Computed values

At the PBEsol level, Hf2Al2O7 (space group Fd-3m, no. 227) shows a net magnetic moment of 0.00 μB/formula unit.